Crystal & Space group & Method & Result \\
\hline
Li6CrO5Br & I-4m2 & r²SCAN + SOC & orbital moment μL of Cr for spins parallel to the c axis -0.022 μB; Cr orbital moment for magnetization along the a axis -0.008 μB \\
CrMnRuSn & F-43m, cubic & r²SCAN + SOC & Cr orbital moment for magnetization along the a axis -0.008 μB; Mn orbital moment for magnetization along the a axis 0.014 μB \\
CoCuMnO₄ & P4₁22, tetragonal & r²SCAN + SOC & orbital moment μL of Cu for spins parallel to the c axis 0.015 μB; Cu orbital moment for magnetization along the a axis 0.016 μB \\
CoFeRuV & Pmmm, orthorhombic & r²SCAN + SOC & m_orb(Co) for M ∥ b 0.054 μB; Co orbital moment for magnetization along the a axis 0.058 μB \\
FeNb₆Pd & I4/mmm, tetragonal & r²SCAN + SOC & orbital moment μL of Pd for spins parallel to the c axis 0.004 μB; Fe orbital moment for magnetization along the a axis 0.054 μB; Pd orbital moment for magnetization along the a axis 0.005 μB \\
Mn₃Nb₂Si & P6₃/mmc, hexagonal & r²SCAN + SOC & orbital moment μL of Nb for spins parallel to the c axis -0.004 μB; Nb orbital moment for magnetization along the a axis -0.004 μB \\
CrGaRuTi & F-43m, cubic & r²SCAN + SOC & Ti orbital moment for magnetization along the a axis -0.010 μB; Ru orbital moment for magnetization along the a axis -0.002 μB \\
V2Co3Ga & Cmmm & r²SCAN + SOC & V orbital moment for magnetization along the a axis -0.007 μB; orbital moment μL of V for spins parallel to the c axis 0.002 μB \\
Mn₃Nb₂Zr & P4/mmm, tetragonal & r²SCAN + SOC & orbital moment μL of Nb for spins parallel to the c axis -0.027 μB; Nb orbital moment for magnetization along the a axis -0.027 μB \\
AuMo₂V₃ & P4/mmm, tetragonal & r²SCAN + SOC & orbital moment μL of Mo for spins parallel to the c axis -0.006 μB; orbital moment μL of Au for spins parallel to the c axis 0.008 μB; Mo orbital moment for magnetization along the a axis -0.007 μB; Au orbital moment for magnetization along the a axis 0.012 μB \\
FeNb₃ & Pm-3n, cubic & r²SCAN + SOC & Fe orbital moment for magnetization along the a axis 0.050 μB \\
V2MnFe & P4/mmm & r²SCAN + SOC & orbital moment μL of V for spins parallel to the c axis -0.026 μB; V orbital moment for magnetization along the a axis -0.026 μB \\
Cu₃MnNaSe₄ & P-43m, cubic & r²SCAN + SOC & Cu orbital moment for magnetization along the a axis 0.009 μB; Mn orbital moment for magnetization along the a axis 0.026 μB; Se orbital moment for magnetization along the a axis 0.007 μB \\
GeRhV & P4/nmm, tetragonal & r²SCAN + SOC & orbital moment μL of V for spins parallel to the c axis -0.008 μB \\
AgO₈S₂V & R-3, rhombohedral & r²SCAN + SOC & orbital moment μL of V for spins parallel to the c axis -0.028 μB; V orbital moment for magnetization along the a axis -0.034 μB \\
GaMn₃V₂ & Cmmm, orthorhombic & r²SCAN + SOC & V orbital moment for magnetization along the a axis -0.022 μB; m_orb(V) for M ∥ b -0.022 μB \\
Pt₆VY & P4/mmm, tetragonal & r²SCAN + SOC & orbital moment μL of V for spins parallel to the c axis 0.065 μB; V orbital moment for magnetization along the a axis 0.033 μB \\
BiMg₂MnO₆ & R3, rhombohedral & r²SCAN + SOC & orbital moment μL of Bi for spins parallel to the c axis 0.004 μB; Bi orbital moment for magnetization along the a axis 0.004 μB \\
VCr4Ga & C2/m & r²SCAN + SOC & m_orb(V) for M ∥ b -0.021 μB \\
Fe₃GeNb₂ & R-3m, rhombohedral & r²SCAN + SOC & orbital moment μL of Fe for spins parallel to the c axis 0.046 μB; Nb orbital moment for magnetization along the a axis -0.004 μB \\
Mg2VF6 & P42/mnm & r²SCAN + SOC & orbital moment μL of V for spins parallel to the c axis -0.025 μB; V orbital moment for magnetization along the a axis -0.026 μB \\
TiNi4P2 & P42/mnm & r²SCAN + SOC & orbital moment μL of Ni for spins parallel to the c axis 0.003 μB; Ti orbital moment for magnetization along the a axis 0.000 μB; Ni orbital moment for magnetization along the a axis 0.006 μB \\
S₈V₄Zn & F-43m, cubic & r²SCAN + SOC & V orbital moment for magnetization along the a axis -0.016 μB \\
CuNi₄ & I4/m, tetragonal & r²SCAN + SOC & orbital moment μL of Ni for spins parallel to the c axis 0.047 μB; Ni orbital moment for magnetization along the a axis 0.046 μB \\